{"compound": "tetragonal AgMg2GaTe4", "space_group": "I-42m, No. 121", "system": "Te 3d5/2 core-level photoemission", "method": "HSE06", "binding energy from the valence band top [eV]": 568.85}
{"compound": "calciotantite (CaTa4O11)", "system": "Ta 4f7/2 core-level photoemission", "method": "HSE06", "binding energy from the valence band top [eV]": 22.71}
{"compound": "Zn2SeS", "space_group": "R3m", "system": "Zn 2p core level, reference: zinc, in space group 194", "method": "r²SCAN", "binding energy from the valence band top [eV]": 1021.25, "binding energy shift [eV]": -0.55, "initial state part of the shift [eV]": -1.74, "screening part of the shift [eV]": 1.18}
{"compound": "monoclinic Na2Si3O7·H2O", "space_group": "P21/c, No. 14", "system": "O 1s core-level photoemission", "method": "HSE06", "binding energy from the valence band top [eV]": 528.16}
{"compound": "chalcopyrite MgSiP2", "space_group": "I-42d", "system": "Mg 2p3/2 core level", "method": "HSE06", "binding energy from the valence band top [eV]": 48.90}
{"compound": "tetragonal ordered Ge0.25Si0.75", "space_group": "P-4m2, No. 115", "system": "Si 2p3/2 core-level photoemission", "method": "HSE06", "binding energy from the valence band top [eV]": 99.01}
{"compound": "triclinic C4H6F4Li2N2O11S4", "space_group": "P-1, No. 2", "system": "O 1s core-level photoemission", "method": "HSE06", "binding energy from the valence band top [eV]": 528.93}
{"compound": "rhombohedral ordered Ga0.25Al1.75O3", "space_group": "R-3, No. 148", "system": "O 1s core-level photoemission", "method": "HSE06", "binding energy from the valence band top [eV]": 527.11}
{"compound": "monoclinic ZrS2I2", "space_group": "C2/m, No. 12", "system": "I 3d5/2 core-level photoemission", "method": "HSE06", "binding energy from the valence band top [eV]": 614.89}
{"compound": "rhombohedral ordered ZnSe0.75S0.25", "space_group": "R3m, No. 160", "system": "S 2p core-level photoemission, reference: 2H-TaS2, in space group 194", "method": "r²SCAN", "binding energy from the valence band top [eV]": 161.37, "binding energy shift [eV]": 0.56, "initial state part of the shift [eV]": -0.10, "screening part of the shift [eV]": 0.66}
{"compound": "monoclinic CsCrCl3", "space_group": "C2/c, No. 15", "system": "Cl 2p3/2 core-level photoemission", "method": "HSE06", "binding energy from the valence band top [eV]": 197.62}
{"compound": "In7GaO12", "space_group": "C2/c", "system": "In 3d5/2 core level", "method": "HSE06", "binding energy from the valence band top [eV]": 439.24}
{"compound": "α-cristobalite SiO2", "system": "Si 2p core-level photoemission, reference: silicon, in space group 227", "method": "r²SCAN", "binding energy from the valence band top [eV]": 100.15, "binding energy shift [eV]": 1.36, "initial state part of the shift [eV]": -1.51, "screening part of the shift [eV]": 2.86}
{"compound": "Ni4Nb2O9", "space_group": "Pbcn", "system": "O 1s core level", "method": "r2SCAN+U", "binding energy from the valence band top [eV]": 528.66}
{"compound": "body-centered cubic Ag3PO4", "system": "Ag 3d core-level photoemission, reference: silver, in space group 225", "method": "r²SCAN", "binding energy from the valence band top [eV]": 367.29, "binding energy shift [eV]": -1.01, "initial state part of the shift [eV]": -2.62, "screening part of the shift [eV]": 1.61}